DFT results

According to MS-PBEl, Ga$_4$N$_2$PAs (space group P3m1) has a unit-cell volume (Z = 1) of 131.3 Å³ and a volume per atom of 16.41 Å³.

At the r²SCAN level, Mg$_6$AgGa$_5$ (space group Cmmm) shows a unit-cell volume (Z = 2) of 440.6 Å³ and a volume per atom of 18.36 Å³.

At the r²SCAN level, CsLiTiF$_6$ (space group P312) shows a unit cell volume (9 atoms) of 153.8 Å³ and a volume per atom of 17.09 Å³.

According to optB88-vdW, Ag$_2$MgSiO$_4$ (space group C2/m) has a conventional cell volume (16 atoms) of 182.6 Å³ and a volume per atom of 11.41 Å³.

According to GGA-PBEsol, InGa$_3$N$_4$ (space group Pmn2$_1$) has a unit cell volume of 196.7 Å³ and a number of atoms in the cell of 16.

According to PBEsol+D3(BJ), RbAu3Se2 (space group P-3m1) has a volume of the conventional unit cell (Z = 1) of 149.2 Å³.

At the HSE12 level, Rh2As (space group Fm-3m) shows a conventional cell volume of 179.0 Å³, a number of atoms in the cell of 12 and a volume per atom of 14.92 Å³.

According to r2SCANh, Ca24Sn4O31S (space group P4mm) has a conventional cell volume (Z = 1) of 873.0 Å³ and a volume per atom of 14.55 Å³.

At the GGA-PBEsol level, VMoRuGa (space group F-43m) shows a cell volume (Z = 4) of 220.8 Å³ and a volume per atom of 13.80 Å³.

According to r²SCAN, Ba$_2$ScPd$_3$As$_4$ (space group P-4m2) has a unit cell volume (10 atoms) of 220.8 Å³.

At the r²SCAN level, CaYSe$_2$ (space group R-3m) shows a volume of the conventional unit cell (hexagonal axes) of 296.8 Å³, a number of atoms in the cell of 12 and a volume per atom of 24.73 Å³.

According to HSE, strontium tellurite (space group P2$_1$/c) has a unit cell volume (20 atoms) of 348.0 Å³ and a volume per atom of 17.40 Å³.